First-principles data

## GaTbLi2 (space group Fm-3m), temperature: 300, doping: 20
GGA-PBEsol results
remark: 4f levels left out
transport effective mass of electrons for n = 10²⁰ cm⁻³ at room temperature: 0.27 m_0
Fermi surface complexity factor at room temperature for an electron concentration of 10²⁰ cm⁻³: 9.8
transport effective mass of holes for p = 10²⁰ cm⁻³ at room temperature: 0.35 m_0
complexity factor (p-type, 10²⁰ carriers/cm³, 300 K): 4.5

## Bi2Zn2LiNa (space group P-3m1), temperature: 300, doping: 20
r2SCAN meta-GGA results
transport effective mass of electrons for n = 10²⁰ cm⁻³ at room temperature: 0.16 m_0
Fermi surface complexity factor at room temperature for an electron concentration of 10²⁰ cm⁻³: 11.6
(S²σ)_max for electron doping along the highest-PF axis (CRTA, τ = 10 fs, T = 300 K): 26.4 μW/(cm K²)
transport effective mass of holes for p = 10²⁰ cm⁻³ at room temperature: 0.21 m_0
complexity factor (p-type, 10²⁰ carriers/cm³, 300 K): 15.8
best-axis power factor S²σ at optimal hole doping at room temperature for a relaxation time of 10 fs: 41.1 μW/(cm K²)